DFT results

r²SCAN run on Ga8 Mg3 in C2/m, no. 12 finished: unscreened plasma energy of free electrons = 7.44 eV, least unscreened plasma energy over polarisations = 6.95 eV, lowest plasmon = 13.58 eV, plasmonic quality −ε1/ε2 at 633 nm = 1.1, sunlight absorbed by an opaque piece = 17 %, daylight through a 10 nm film = 10 %
r²SCAN run on Mg3Ag4Ga in R-3m finished: unscreened plasma energy of free electrons = 7.60 eV, least unscreened plasma energy over polarisations = 7.26 eV, lowest plasmon = 8.99 eV, plasmonic quality −ε1/ε2 at 633 nm = 0.34, sunlight absorbed by an opaque piece = 25 %, daylight through a 10 nm film = 18 %
r²SCAN run on Al7 Au1 in Fm-3m, no. 225 finished: unscreened plasma energy of free electrons = 7.15 eV, lowest plasmon = 16.35 eV, plasmonic quality −ε1/ε2 at 633 nm = 1.1, sunlight absorbed by an opaque piece = 16 %, daylight through a 10 nm film = 9 %, mean interband ε2 from 800 to 2500 nm = 122
r²SCAN run on La3Ni7Pd2 in R-3m finished: unscreened plasma energy of free electrons = 2.32 eV, least unscreened plasma energy over polarisations = 2.04 eV, lowest plasmon = 10.85 eV, sunlight absorbed by an opaque piece = 41 %, daylight through a 10 nm film = 19 %, width of hyperbolic range = 0.00 eV
r²SCAN run on Sc2MgAg2 in P4/mbm finished: unscreened plasma energy of free electrons = 3.81 eV, least unscreened plasma energy over polarisations = 3.29 eV, lowest plasmon = 11.27 eV, plasmonic quality −ε1/ε2 at 633 nm = 0.49, sunlight absorbed by an opaque piece = 37 %, daylight through a 10 nm film = 33 %
r²SCAN run on Hf1 In1 S2 in R-3m, no. 166 finished: unscreened plasma energy of free electrons = 4.37 eV, least unscreened plasma energy over polarisations = 1.91 eV, lowest plasmon = 2.26 eV, width of clear window above plasmon = 0.00 eV, sunlight absorbed by an opaque piece = 49 %
r2SCAN+rVV10 run on Bi3 Ca2 Pd2 in C2/m, no. 12 finished: unscreened plasma energy of free electrons = 3.93 eV, least unscreened plasma energy over polarisations = 3.37 eV, lowest plasmon = 11.33 eV, plasmonic quality −ε1/ε2 at 633 nm = 0.23, sunlight absorbed by an opaque piece = 42 %, daylight through a 10 nm film = 29 %
r²SCAN run on Y2ZrIr4Ga3 in P-4m2 finished: unscreened plasma energy of free electrons = 3.12 eV, least unscreened plasma energy over polarisations = 2.03 eV, lowest plasmon = 14.67 eV, sunlight absorbed by an opaque piece = 48 %, daylight through a 10 nm film = 26 %, width of hyperbolic range = 0.00 eV
r²SCAN run on Ag1 Ca1 Mg1 Pd1 in F-43m, no. 216 finished: unscreened plasma energy of free electrons = 6.56 eV, lowest plasmon = 8.36 eV, plasmonic quality −ε1/ε2 at 633 nm = 5.1, sunlight absorbed by an opaque piece = 18 %, daylight through a 10 nm film = 63 %, mean interband ε2 from 800 to 2500 nm = 36
r²SCAN run on CoNi in P-6m2 finished: unscreened plasma energy of free electrons = 7.15 eV, least unscreened plasma energy over polarisations = 6.74 eV, plasmonic quality −ε1/ε2 at 633 nm = 0.21, sunlight absorbed by an opaque piece = 29 %, daylight through a 10 nm film = 13 %, width of hyperbolic range = 0.00 eV
r²SCAN run on Ga4 Pd1 Ru1 Y2 in Amm2, no. 38 finished: unscreened plasma energy of free electrons = 3.82 eV, least unscreened plasma energy over polarisations = 3.20 eV, lowest plasmon = 14.40 eV, plasmonic quality −ε1/ε2 at 633 nm = 0.00, sunlight absorbed by an opaque piece = 43 %, daylight through a 10 nm film = 30 %
r²SCAN run on Zr2BSe in R-3m finished: unscreened plasma energy of free electrons = 4.39 eV, least unscreened plasma energy over polarisations = 1.80 eV, lowest plasmon = 19.09 eV, interband onset = 0.61 eV, sunlight absorbed by an opaque piece = 55 %, daylight through a 10 nm film = 35 %